Cu6GeNbS8 in P63mc
functional: DFT (r2SCAN)
magnitude of the Nb quadrupole coupling constant: 3.48 MHz
maximum niobium nuclear quadrupole resonance (NQR) frequency: 0.580 MHz